[r2SCAN and r2SCAN+rVV10] CsHgBr3 [P3121]: static permittivity = 13.0
[r2SCAN meta-GGA] Ca2Bi2O5 [P-1]: static permittivity = 21.1
[r2SCAN and HSE06] La2MgRuO6 [R-3]: static permittivity = 26.1
[DFT (PBEsol)] Sc2PbHfO6 [R3]: static permittivity = 26.2